Calculated properties

Compound & Symmetry & Theory & Result \\
\hline
Ni12CuSb3 & P4/mmm & r2SCAN & number of electrons in occupied 3d states per Ni atom 8.9; centre of gravity of the occupied Ni 3d states with respect to the Fermi energy -2.00 eV; number of electrons in occupied 3d states per Cu atom 9.7; centre of gravity of the occupied Cu 3d states with respect to the Fermi energy -2.83 eV; number of electrons in occupied 5s states per Sb atom 1.6; centre of gravity of the occupied Sb 5s states with respect to the Fermi energy -11.03 eV \\
V5GaC2 & #71 & r2SCAN & number of electrons in occupied 2p states per C atom 3.4; centre of gravity of the occupied C 2p states with respect to the Fermi energy -4.39 eV \\
Sc3Au2Al & P4/mmm & r2SCAN & number of electrons in occupied 3d states per Sc atom 1.9; centre of gravity of the occupied Sc 3d states with respect to the Fermi energy -2.23 eV; number of electrons in occupied 5d states per Au atom 9.6; centre of gravity of the occupied Au 5d states with respect to the Fermi energy -5.23 eV; number of electrons in occupied 3p states per Al atom 2.6; centre of gravity of the occupied Al 3p states with respect to the Fermi energy -2.55 eV \\
Ca3Pt6SiB2 & #166 & r2SCAN & number of electrons in occupied 5d states per Pt atom 9.0; centre of gravity of the occupied Pt 5d states with respect to the Fermi energy -4.19 eV; number of electrons in occupied 3p states per Si atom 3.3; centre of gravity of the occupied Si 3p states with respect to the Fermi energy -3.69 eV; number of electrons in occupied 2p states per B atom 2.6; centre of gravity of the occupied B 2p states with respect to the Fermi energy -5.37 eV \\
YbAuSn & #44 & r2SCAN & number of electrons in occupied 5d states per Yb atom 1.9; centre of gravity of the occupied Yb 5d states with respect to the Fermi energy -3.73 eV; number of electrons in occupied 4f states per Yb atom 13.8; centre of gravity of the occupied Yb 4f states with respect to the Fermi energy -0.24 eV; number of electrons in occupied 5d states per Au atom 9.6; centre of gravity of the occupied Au 5d states with respect to the Fermi energy -5.05 eV \\
Ba6Pd3O & Cmc21 & r2SCAN & number of electrons in occupied 5p states per Ba atom 5.9; centre of gravity of the occupied Ba 5p states with respect to the Fermi energy -14.09 eV; number of electrons in occupied 4d states per Pd atom 9.7; centre of gravity of the occupied Pd 4d states with respect to the Fermi energy -2.65 eV; number of electrons in occupied 2p states per O atom 5.3; centre of gravity of the occupied O 2p states with respect to the Fermi energy -3.71 eV \\
C6H6N2O8U & #7 & r²SCAN+rVV10 & number of electrons in occupied 6d states per U atom 1.7; centre of gravity of the occupied U 6d states with respect to the top of the valence band -3.52 eV; number of electrons in occupied 5f states per U atom 2.6; centre of gravity of the occupied U 5f states with respect to the top of the valence band -1.87 eV; number of electrons in occupied 2p states per C atom 2.4; centre of gravity of the occupied C 2p states with respect to the top of the valence band -5.52 eV \\
Ge3As2Se6 & R-3m & r²SCAN+rVV10 & number of electrons in occupied 4p states per Se atom 4.3; centre of gravity of the occupied Se 4p states with respect to the top of the valence band -3.48 eV \\
Li2(OH)At & #62 & r2SCAN & number of electrons in occupied 2p states per O atom 5.3; centre of gravity of the occupied O 2p states with respect to the top of the valence band -3.10 eV; number of electrons in occupied 1s states per H atom 0.3; centre of gravity of the occupied H 1s states with respect to the top of the valence band -5.63 eV; number of electrons in occupied 6p states per At atom 5.6; centre of gravity of the occupied At 6p states with respect to the top of the valence band -0.72 eV \\
LaZn4Si3 & #123 & r2SCAN & number of electrons in occupied 3p states per Si atom 3.6; centre of gravity of the occupied Si 3p states with respect to the Fermi energy -3.90 eV \\
Sr4La2Sb3O2 & #139 & r²SCAN+rVV10 & number of electrons in occupied 5p states per Sb atom 4.5; centre of gravity of the occupied Sb 5p states with respect to the Fermi energy -2.73 eV; number of electrons in occupied 2p states per O atom 5.1; centre of gravity of the occupied O 2p states with respect to the Fermi energy -5.10 eV \\
CsErGeSe3 & #11 & r²SCAN+rVV10 & number of electrons in occupied 4p states per Se atom 4.7; centre of gravity of the occupied Se 4p states with respect to the top of the valence band -2.22 eV \\
KGdMnS3 & #63 & r²SCAN+rVV10 & number of electrons in occupied 3p states per K atom 6.0; centre of gravity of the occupied K 3p states with respect to the top of the valence band -13.32 eV; number of electrons in occupied 5d states per Gd atom 1.9; number of electrons in occupied 4f states per Gd atom 7.1; centre of gravity of the occupied Gd 4f states with respect to the top of the valence band -4.35 eV; number of electrons in occupied 3d states per Mn atom 5.4 \\
SrMgAuSn2 & #119 & r2SCAN & number of electrons in occupied 5d states per Au atom 9.7; centre of gravity of the occupied Au 5d states with respect to the Fermi energy -4.83 eV; number of electrons in occupied 5s states per Sn atom 1.6; centre of gravity of the occupied Sn 5s states with respect to the Fermi energy -7.70 eV; number of electrons in occupied 5p states per Sn atom 3.6; centre of gravity of the occupied Sn 5p states with respect to the Fermi energy -2.63 eV \\
MnZr(BO3)2 & #148 & r²SCAN+U & number of electrons in occupied 2p states per O atom 5.0; centre of gravity of the occupied O 2p states with respect to the top of the valence band -3.94 eV \\
C13H15ClMoO3 & #2 & r²SCAN+rVV10 & number of electrons in occupied 2p states per O atom 4.4; centre of gravity of the occupied O 2p states with respect to the top of the valence band -6.44 eV; number of electrons in occupied 3p states per Cl atom 5.5; centre of gravity of the occupied Cl 3p states with respect to the top of the valence band -1.99 eV \\
PtIn5 & #140 & r2SCAN & number of electrons in occupied 5d states per Pt atom 9.0; centre of gravity of the occupied Pt 5d states with respect to the Fermi energy -3.79 eV; number of electrons in occupied 5s states per In atom 1.1; centre of gravity of the occupied In 5s states with respect to the Fermi energy -5.44 eV; number of electrons in occupied 5p states per In atom 1.9; centre of gravity of the occupied In 5p states with respect to the Fermi energy -3.82 eV \\
RbNaTeBr6 & #149 & r²SCAN+rVV10 & number of electrons in occupied 4p states per Rb atom 6.0; centre of gravity of the occupied Rb 4p states with respect to the top of the valence band -9.23 eV; number of electrons in occupied 5s states per Te atom 2.0; centre of gravity of the occupied Te 5s states with respect to the top of the valence band -10.59 eV; number of electrons in occupied 5p states per Te atom 2.8; number of electrons in occupied 4p states per Br atom 5.5 \\
La2NiPd & #38 & r2SCAN & number of electrons in occupied 4d states per Pd atom 9.2; centre of gravity of the occupied Pd 4d states with respect to the Fermi energy -3.60 eV \\
W2As3 & #12 & r2SCAN & number of electrons in occupied 5d states per W atom 5.1; centre of gravity of the occupied W 5d states with respect to the Fermi energy -3.03 eV; number of electrons in occupied 4s states per As atom 1.6; centre of gravity of the occupied As 4s states with respect to the Fermi energy -11.58 eV; number of electrons in occupied 4p states per As atom 3.4; centre of gravity of the occupied As 4p states with respect to the Fermi energy -3.98 eV \\
C12H10N2PtS2 & #15 & r²SCAN+rVV10 & number of electrons in occupied 2p states per C atom 2.5; centre of gravity of the occupied C 2p states with respect to the top of the valence band -6.02 eV; number of electrons in occupied 3p states per S atom 4.3; centre of gravity of the occupied S 3p states with respect to the top of the valence band -3.34 eV \\
C13H14F2N6O2 & #2 & r²SCAN+rVV10 & number of electrons in occupied 2p states per N atom 3.4; centre of gravity of the occupied N 2p states with respect to the top of the valence band -4.11 eV; number of electrons in occupied 2p states per F atom 5.3; centre of gravity of the occupied F 2p states with respect to the top of the valence band -5.60 eV \\
Ca2Ni17 & #166 & r2SCAN & number of electrons in occupied 3d states per Ni atom 8.8; centre of gravity of the occupied Ni 3d states with respect to the Fermi energy -2.14 eV \\
NiPtTe2 & #160 & r²SCAN+rVV10 & number of electrons in occupied 3d states per Ni atom 8.9; centre of gravity of the occupied Ni 3d states with respect to the Fermi energy -1.92 eV; number of electrons in occupied 5d states per Pt atom 8.9; centre of gravity of the occupied Pt 5d states with respect to the Fermi energy -3.70 eV; number of electrons in occupied 5s states per Te atom 1.9; centre of gravity of the occupied Te 5s states with respect to the Fermi energy -11.85 eV \\
ZrFe2Pd8 & C2/m & r2SCAN & number of electrons in occupied 4d states per Zr atom 2.8; centre of gravity of the occupied Zr 4d states with respect to the Fermi energy -3.14 eV; number of electrons in occupied 3d states per Fe atom 6.4; centre of gravity of the occupied Fe 3d states with respect to the Fermi energy -3.88 eV; number of electrons in occupied 4d states per Pd atom 9.3; centre of gravity of the occupied Pd 4d states with respect to the Fermi energy -3.07 eV \\
HfTi2Se6 & #162 & r²SCAN+rVV10 & number of electrons in occupied 5d states per Hf atom 2.7; number of electrons in occupied 3d states per Ti atom 2.6; centre of gravity of the occupied Ti 3d states with respect to the Fermi energy -3.06 eV; number of electrons in occupied 4p states per Se atom 4.5; centre of gravity of the occupied Se 4p states with respect to the Fermi energy -3.01 eV \\
Mg3CuAl3Si2 & #189 & r2SCAN & number of electrons in occupied 3d states per Cu atom 9.7; centre of gravity of the occupied Cu 3d states with respect to the Fermi energy -4.18 eV; number of electrons in occupied 3p states per Al atom 2.6; centre of gravity of the occupied Al 3p states with respect to the Fermi energy -4.19 eV; number of electrons in occupied 3p states per Si atom 3.7; centre of gravity of the occupied Si 3p states with respect to the Fermi energy -3.30 eV \\
Tl2TiBrCl5 & #107 & r²SCAN+rVV10 & number of electrons in occupied 3p states per Cl atom 5.4; centre of gravity of the occupied Cl 3p states with respect to the top of the valence band -1.98 eV \\
Rb2Pb3O6 & #12 & r2SCAN & number of electrons in occupied 2p states per O atom 5.0; centre of gravity of the occupied O 2p states with respect to the top of the valence band -2.48 eV \\
Ba2MgAu4Sn3 & #115 & r2SCAN & number of electrons in occupied 5p states per Sn atom 3.4; centre of gravity of the occupied Sn 5p states with respect to the Fermi energy -2.71 eV \\
Ba2LaRh9 & #166 & r2SCAN & number of electrons in occupied 4d states per Rh atom 8.3; centre of gravity of the occupied Rh 4d states with respect to the Fermi energy -2.20 eV \\
RbKSeO3 & #164 & r2SCAN & number of electrons in occupied 2p states per O atom 5.0; centre of gravity of the occupied O 2p states with respect to the top of the valence band -1.97 eV \\